DFT results

K2ScInI6 (space group R3) | r²SCAN+rVV10 | occupation n_5p per I atom: 5.5 | barycentre of the filled part of the I 5p band referenced to the valence band edge Ev: -2.01 eV
BiCrSe2 (space group R-3m) | r²SCAN+rVV10 | occupation n_6s per Bi atom: 1.9 | occupied Bi 6s band centre relative to EF: -10.86 eV | occupation n_6p per Bi atom: 2.8 | occupied Bi 6p band centre relative to EF: -2.83 eV | occupation n_3d per Cr atom: 4.8 | occupied Cr 3d band centre relative to EF: -2.48 eV
Sc4Ni7Ge6 (space group Im-3m) | r²SCAN | occupation n_3d per Sc atom: 2.0 | occupied Sc 3d band centre relative to EF: -2.66 eV | occupation n_3d per Ni atom: 8.9 | occupied Ni 3d band centre relative to EF: -2.42 eV | occupation n_4s per Ge atom: 1.5 | occupied Ge 4s band centre relative to EF: -9.36 eV
PbSnTe2 (space group R-3m) | r²SCAN+rVV10 | occupation n_5s per Te atom: 1.8 | barycentre of the filled part of the Te 5s band referenced to the valence band edge Ev: -11.31 eV | occupation n_5p per Te atom: 4.4 | barycentre of the filled part of the Te 5p band referenced to the valence band edge Ev: -2.70 eV
Ga2TeSe4 (space group I4/m) | r²SCAN+rVV10 | occupation n_4s per Ga atom: 1.0 | barycentre of the filled part of the Ga 4s band referenced to the valence band edge Ev: -7.05 eV | occupation n_4p per Ga atom: 1.7 | occupation n_5s per Te atom: 2.0 | barycentre of the filled part of the Te 5s band referenced to the valence band edge Ev: -10.17 eV | occupation n_5p per Te atom: 3.7
BaIr2Sn4 (space group Pnma) | r²SCAN | occupation n_5p per Sn atom: 2.7 | occupied Sn 5p band centre relative to EF: -3.17 eV
Na2BaNpCl8 (space group P2/m) | r²SCAN+U | occupation n_5p per Ba atom: 6.0 | barycentre of the filled part of the Ba 5p band referenced to the valence band edge Ev: -11.09 eV | occupation n_6d per Np atom: 2.1 | occupation n_5f per Np atom: 3.8 | barycentre of the filled part of the Np 5f band referenced to the valence band edge Ev: -1.48 eV | occupation n_3p per Cl atom: 5.5
C32H16CuF12N8Sb2 (space group P-1) | r²SCAN+rVV10 | occupation n_2p per F atom: 5.6 | occupied F 2p band centre relative to EF: -4.65 eV
FeRuRhSn (space group F-43m) | r²SCAN | occupation n_3d per Fe atom: 6.4 | occupied Fe 3d band centre relative to EF: -4.15 eV | occupation n_4d per Ru atom: 7.6 | occupied Ru 4d band centre relative to EF: -2.80 eV | occupation n_4d per Rh atom: 8.5 | occupied Rh 4d band centre relative to EF: -3.32 eV
SrPtSeO6 (space group P312) | r²SCAN | occupation n_5d per Pt atom: 7.6 | barycentre of the filled part of the Pt 5d band referenced to the valence band edge Ev: -3.55 eV | occupation n_4p per Se atom: 1.4 | barycentre of the filled part of the Se 4p band referenced to the valence band edge Ev: -6.92 eV | occupation n_2p per O atom: 4.9 | barycentre of the filled part of the O 2p band referenced to the valence band edge Ev: -3.39 eV
CaLaPtAu (space group Amm2) | r²SCAN | occupation n_5d per La atom: 2.3 | occupied La 5d band centre relative to EF: -2.66 eV | occupation n_4f per La atom: 0.2 | occupied La 4f band centre relative to EF: -2.40 eV | occupation n_5d per Pt atom: 9.1 | occupied Pt 5d band centre relative to EF: -3.15 eV
La6Zn5Ge (space group Cmmm) | r²SCAN | occupation n_4s per Ge atom: 1.4 | occupied Ge 4s band centre relative to EF: -8.04 eV | occupation n_4p per Ge atom: 2.9 | occupied Ge 4p band centre relative to EF: -1.77 eV
Sc2Ni3Ga9 (space group C2/c) | r²SCAN | occupation n_3d per Sc atom: 2.0 | occupied Sc 3d band centre relative to EF: -2.52 eV | occupation n_3d per Ni atom: 8.9 | occupied Ni 3d band centre relative to EF: -2.76 eV | occupation n_4s per Ga atom: 1.1 | occupied Ga 4s band centre relative to EF: -7.29 eV
In3Sn (space group Immm) | r²SCAN | occupation n_5s per In atom: 1.3 | occupied In 5s band centre relative to EF: -4.47 eV | occupation n_5p per In atom: 1.7 | occupied In 5p band centre relative to EF: -3.69 eV | occupation n_5s per Sn atom: 1.6 | occupied Sn 5s band centre relative to EF: -6.53 eV
CsZn4SbO7 (space group P63mc) | r²SCAN | occupation n_5p per Sb atom: 1.1 | barycentre of the filled part of the Sb 5p band referenced to the valence band edge Ev: -4.79 eV | occupation n_2p per O atom: 5.3 | barycentre of the filled part of the O 2p band referenced to the valence band edge Ev: -2.48 eV
CaCu2Ga (space group P6_3/mmc) | r²SCAN | occupation n_3d per Cu atom: 9.8 | occupied Cu 3d band centre relative to EF: -3.31 eV | occupation n_4s per Ga atom: 1.4 | occupied Ga 4s band centre relative to EF: -6.82 eV | occupation n_4p per Ga atom: 3.2 | occupied Ga 4p band centre relative to EF: -2.65 eV
Y2IrPd3In2 (space group P3m1) | r²SCAN | occupation n_5s per In atom: 1.2 | occupied In 5s band centre relative to EF: -6.11 eV | occupation n_5p per In atom: 2.1 | occupied In 5p band centre relative to EF: -3.04 eV
AmBr2F (space group Cm) | r²SCAN+rVV10 | occupation n_6d per Am atom: 1.2 | barycentre of the filled part of the Am 6d band referenced to the valence band edge Ev: -3.11 eV | occupation n_5f per Am atom: 6.2 | barycentre of the filled part of the Am 5f band referenced to the valence band edge Ev: -0.63 eV | occupation n_4p per Br atom: 5.3 | barycentre of the filled part of the Br 4p band referenced to the valence band edge Ev: -1.72 eV
zinc perrhenate (space group P-3m1) | r²SCAN+rVV10 | occupation n_3d per Zn atom: 9.9 | barycentre of the filled part of the Zn 3d band referenced to the valence band edge Ev: -3.32 eV | occupation n_5d per Re atom: 3.9 | barycentre of the filled part of the Re 5d band referenced to the valence band edge Ev: -4.23 eV | occupation n_2p per O atom: 4.8 | barycentre of the filled part of the O 2p band referenced to the valence band edge Ev: -2.08 eV
Ti5GeSb3 (space group P6_3/mcm) | r²SCAN | occupation n_3d per Ti atom: 3.1 | occupied Ti 3d band centre relative to EF: -1.98 eV | occupation n_4s per Ge atom: 1.4 | occupied Ge 4s band centre relative to EF: -9.47 eV | occupation n_4p per Ge atom: 3.0 | occupied Ge 4p band centre relative to EF: -3.75 eV
LaCuZn2 (space group Cmcm) | r²SCAN | occupation n_3d per Zn atom: 9.9 | occupied Zn 3d band centre relative to EF: -7.42 eV
RbIn2PuI6 (space group R3) | r²SCAN+U | occupation n_4p per Rb atom: 6.0 | barycentre of the filled part of the Rb 4p band referenced to the valence band edge Ev: -10.98 eV | occupation n_5s per In atom: 1.9 | barycentre of the filled part of the In 5s band referenced to the valence band edge Ev: -2.87 eV | occupation n_5p per In atom: 0.9 | occupation n_6d per Pu atom: 2.0
Pr12Pt7In (space group I4/mcm) | r²SCAN | occupation n_5d per Pr atom: 2.2 | occupied Pr 5d band centre relative to EF: -2.07 eV | occupation n_5d per Pt atom: 8.9 | occupied Pt 5d band centre relative to EF: -3.44 eV | occupation n_5s per In atom: 1.3 | occupied In 5s band centre relative to EF: -5.46 eV
C4H16Cd2O15S (space group C2/c) | r²SCAN+rVV10 | occupation n_2p per O atom: 4.9 | barycentre of the filled part of the O 2p band referenced to the valence band edge Ev: -3.18 eV | occupation n_3p per S atom: 1.2 | barycentre of the filled part of the S 3p band referenced to the valence band edge Ev: -5.92 eV